Ta3In2C2 (P63/mmc); r2SCAN; unit cell volume (14 atoms): 218.0 Å³
monoclinic wolframite-type CuWO$_{4}$ (P2/c, monoclinic); r2SCAN (remark: not the ground state); unit cell volume: 130.3 Å³; number of formula units Z: 2
Sc$_{2}$RuAu (Fm$\bar{3}$m, cubic); r2SCAN; volume of the conventional unit cell (16 atoms): 283.0 Å³; volume per atom: 17.69 Å³
CsCl-type CoSi (Pm$\bar{3}$m, cubic); MS0; unit-cell volume: 21.14 Å³; number of atoms in the cell: 2; volume per atom: 10.57 Å³
La$_{2}$ZnSn (P2$_{1}$/m, monoclinic); r2SCAN; cell volume: 242.6 Å³; number of formula units Z: 2
In3Al3Sb2As4 (P3m1); MACE-MPA-0 (machine-learned potential); unit-cell volume (12 atoms): 342.6 Å³; volume per atom: 28.55 Å³
HfWSe$_{2}$Te$_{2}$ (P3m1, trigonal); r2SCAN+rVV10; volume of the unit cell (6 atoms): 152.2 Å³; volume per atom: 25.36 Å³
K2HgSnSe4 (I-42m); PBE; unit-cell volume (16 atoms): 486.1 Å³; volume per atom: 30.38 Å³
CoAl$_{2}$Se$_{4}$ (P$\bar{4}$2c, tetragonal); r2SCAN+rVV10; cell volume V: 326.2 Å³; number of atoms in the cell: 14
AgS$_{2}$ (Cc, monoclinic); r2SCAN; unit cell volume: 520.1 Å³; number of atoms in the cell: 24
BeSeO$_{4}$·4H$_{2}$O (Cmce, orthorhombic); r2SCAN+rVV10; volume of the unit cell: 1418 Å³; number of formula units Z: 8; volume per atom: 9.850 Å³
YPd$_{2}$Ga (P6$_{3}$/mmc, hexagonal); PBEsol; cell volume (Z = 2): 145.3 Å³; volume per atom: 18.16 Å³
Ga5AlPN5 (P3m1); PET-OMat-S (machine-learned potential); conventional cell volume: 153.4 Å³; number of formula units Z: 1
SrRhSi$_{3}$ (I4mm, tetragonal); r2SCAN+SOC; unit cell volume (Z = 2): 181.2 Å³; volume per atom: 18.12 Å³
CdY$_{2}$ScN (P4/mmm, tetragonal); PET-OMAD-S (machine-learned potential); unit-cell volume: 100.5 Å³; number of formula units Z: 1
Hf3WN6 (Cmc21); r2SCAN; unit cell volume (Z = 4): 484.9 Å³